Calculated properties

1. cadmium vanadium iodide (CdVI4) [Cm, monoclinic]: PBEsol mass per unit volume 4.68 g/cm³
2. Cu2GeO4 [I-42m, tetragonal]: r2SCAN mass per unit volume 5.21 g/cm³, formation energy ΔEcp relative to the most competing phases 113 meV per atom, atomisation energy per atom 4.39 eV/atom
3. Na5Ag2F8 [Cmmm]: r2SCAN mass per unit volume 3.95 g/cm³, formation energy ΔEcp relative to the most competing phases 21 meV per atom, atomisation energy per atom 3.59 eV/atom, total DOS at the Fermi energy 0.05 per eV per atom
4. CsNaLu3F11 [P-6m2]: PBE mass per unit volume 5.49 g/cm³, formation energy ΔEcp relative to the most competing phases 107 meV per atom, atomisation energy per atom 5.32 eV/atom
5. zirconium tin sulfide (ZrSnS3) [Pnma, orthorhombic]: PBEsol mass per unit volume 4.40 g/cm³ [observed: density = 4.302 g/cm³ (orthorhombic, calculated from X-ray cell)]
6. ThMn2Ge2 [I4/mmm]: r2SCAN mass per unit volume 8.58 g/cm³, atomisation energy per atom 4.63 eV/atom, total DOS at the Fermi energy 0.265 per eV per atom
7. HSF [P21, monoclinic]: r2SCAN+D4 mass per unit volume 2.35 g/cm³, formation energy ΔEcp relative to the most competing phases 413 meV per atom
8. Fe3Ge4As3 [R-3m, rhombohedral]: r2SCAN mass per unit volume 7.84 g/cm³, formation energy ΔEcp relative to the most competing phases 197 meV per atom, atomisation energy per atom 3.69 eV/atom, total DOS at the Fermi energy 0.06 per eV per atom
9. chromium ruthenium phosphide (CrRuP) [P-62m, hexagonal]: PBE mass per unit volume 7.73 g/cm³, formation energy ΔEcp relative to the most competing phases 44 meV per atom, atomisation energy per atom 5.24 eV/atom, total DOS at the Fermi energy 0.53 per eV per atom
10. barium tungsten nitride (BaWN3) [P21/c, monoclinic]: r2SCAN mass per unit volume 7.19 g/cm³, formation energy ΔEcp relative to the most competing phases 37 meV per atom, atomisation energy per atom 5.67 eV/atom
11. brownmillerite Sr2In2O5: PBE mass per unit volume 5.56 g/cm³, formation energy ΔEcp relative to the most competing phases 28 meV per atom, atomisation energy per atom 4.69 eV/atom
12. magnesium aluminum boride (MgAl2B6) [P6/mmm, hexagonal]: r2SCAN mass per unit volume 3.04 g/cm³, formation energy ΔEcp relative to the most competing phases 7 meV per atom, atomisation energy per atom 5.25 eV/atom, total DOS at the Fermi energy 0.09 per eV per atom
13. tantalum iron germanide (TaFe4Ge2) [R3m, rhombohedral]: PBE mass per unit volume 9.88 g/cm³, formation energy ΔEcp relative to the most competing phases 7 meV per atom, atomisation energy per atom 5.22 eV/atom, total DOS at the Fermi energy 0.43 per eV per atom
14. zinc-blende GaP [F-43m], +1% biaxial strain in the (001) plane: PBEsol mass per unit volume 4.118 g/cm³, avg. NN distance rNN 2.363 angstrom, minimum first-shell coordination distance d_min of P 2.363 angstrom, maximum first-shell bond length around phosphorus 2.363 angstrom, lattice strain Δd/d0 of the (001) planes -0.987 % [observed: unstrained GaP (zincblende, F-43m): density = 4138 kg/m³ (298 K)]
15. potassium hexaiodorhenate [P21/c, monoclinic]: r2SCAN+rVV10 mass per unit volume 4.95 g/cm³, formation energy ΔEcp relative to the most competing phases -7 meV per atom, atomisation energy per atom 2.86 eV/atom
16. nickel gallium arsenide (Ni5GaAs) [P4/mmm, tetragonal]: r2SCAN mass per unit volume 8.73 g/cm³, formation energy ΔEcp relative to the most competing phases -22 meV per atom, atomisation energy per atom 4.42 eV/atom, total DOS at the Fermi energy 0.15 per eV per atom
17. KMn2Cl6 [Pc]: r2SCAN mass per unit volume 2.69 g/cm³, formation energy ΔEcp relative to the most competing phases 52 meV per atom, atomisation energy per atom 3.29 eV/atom, total DOS at the Fermi energy 0.14 per eV per atom
18. intermetallic Ca2Pd2Al [C2/c, monoclinic]: r2SCAN mass per unit volume 4.91 g/cm³, atomisation energy per atom 3.98 eV/atom, total DOS at the Fermi energy 0.29 per eV per atom
19. cubic pyrochlore calcium pyroniobate: r2SCAN mass per unit volume 4.42 g/cm³, atomisation energy per atom 6.52 eV/atom [observed: Ca2Nb2O7 (phase not stated): density = 4.39 g/cm³]
20. lithium bifluoride [R-3m, rhombohedral]: PBEsol mass per unit volume 2.269 g/cm³, avg. NN distance rNN 1.361 angstrom, lattice parameter a 2.976 angstrom, c lattice constant 13.15 angstrom, Li-site bond length averaged over the 6 nearest neighbours 2.013 angstrom [observed: density = 2.22 g/cm³, a = 3.003, c = 13.186 Å (CsCl2I type)]
21. Tl2Ag5O6 [P-31m]: r2SCAN mass per unit volume 8.90 g/cm³, formation energy ΔEcp relative to the most competing phases 20 meV per atom, atomisation energy per atom 3.11 eV/atom, total DOS at the Fermi energy 0.57 per eV per atom
22. intermetallic Cs8Au3 [Pm-3m, cubic]: r2SCAN mass per unit volume 4.02 g/cm³, formation energy ΔEcp relative to the most competing phases 22 meV per atom, atomisation energy per atom 1.61 eV/atom, total DOS at the Fermi energy 0.53 per eV per atom
23. potassium beryllium iron fluoride (K2BeFeF6) [I4/mmm, tetragonal]: r2SCAN+U mass per unit volume 3.62 g/cm³, formation energy ΔEcp relative to the most competing phases 111 meV per atom
24. cotunnite-type barium iodide: r2SCAN+rVV10 mass per unit volume 5.19 g/cm³, formation energy ΔEcp relative to the most competing phases -306 meV per atom, atomisation energy per atom 3.81 eV/atom [observed: density = 5.15 g/cm³ (printed as specific gravity), cohesive energy = 3.55 eV per atom (heats of formation)]
25. CsBr2F [P4/mmm, tetragonal]: r2SCAN+rVV10 mass per unit volume 4.03 g/cm³, formation energy ΔEcp relative to the most competing phases -6 meV per atom, atomisation energy per atom 2.67 eV/atom
26. Cs3Cr2H3F6 [P3m1, trigonal]: r2SCAN+rVV10 mass per unit volume 4.29 g/cm³, formation energy ΔEcp relative to the most competing phases 67 meV per atom, atomisation energy per atom 3.78 eV/atom
27. lithium orthoborate [Pnma, orthorhombic]: r2SCAN+rVV10 mass per unit volume 2.07 g/cm³, formation energy ΔEcp relative to the most competing phases 38 meV per atom, atomisation energy per atom 5.22 eV/atom
28. barium chromium ruthenium oxide (Ba2CrRuO6) [P-3m1, trigonal]: r2SCAN+U mass per unit volume 6.10 g/cm³
29. titanium rhodium germanide (Ti6RhGe) [F4132, cubic]: PBEsol mass per unit volume 6.26 g/cm³, total DOS at the Fermi energy 1.15 per eV per atom
30. lanthanum rhodium germanide (LaRhGe) [Pmmn, orthorhombic]: r2SCAN+rVV10 mass per unit volume 8.03 g/cm³, formation energy ΔEcp relative to the most competing phases 18 meV per atom, atomisation energy per atom 5.67 eV/atom, total DOS at the Fermi energy 0.56 per eV per atom
31. tantalum niobium carbide (TaNb3C4) [Pm-3m, cubic]: PBEsol mass per unit volume 9.589 g/cm³, avg. NN distance rNN 2.223 angstrom, lattice parameter a 4.447 angstrom, average distance d_avg from Ta to the 6 nearest atoms 2.223 angstrom, average distance d_avg from Nb to the 6 nearest atoms 2.223 angstrom
32. yttrium titanium silicide (YTiSi3) [P63/mmc, hexagonal]: r2SCAN mass per unit volume 4.06 g/cm³, formation energy ΔEcp relative to the most competing phases 73 meV per atom, atomisation energy per atom 5.20 eV/atom, total DOS at the Fermi energy 0.25 per eV per atom